Calculated properties

Crystal; Symmetry; System; Functional; Defect formation energy [eV]
Ti3WSi8 (titanium tungsten silicide); C222, no. 21; neutral Si vacancy (VSi) (next to 9 Si, 4 Ti and 1 W), relative to the pure elements, supercell of 24 atoms; GAM; 5.0